DFT results

PBE predicts that VWO5 (I4mm, no. 107) has a total spin moment of 0.26 μB/formula unit.

r2SCAN predicts that Ni3As4O14 (P-1, no. 2) (remark: another spin order may be lower) has a magnetic moment of 8.00 μB/formula unit.

PBEsol predicts that Mg5Pd2Pt4Tl (P4/mmm, no. 123) has a magnetic moment per formula unit of 0.00 μB.

PBE gives BaPdSn (P2_13, no. 198) a total spin moment per formula unit of 0.00 μB.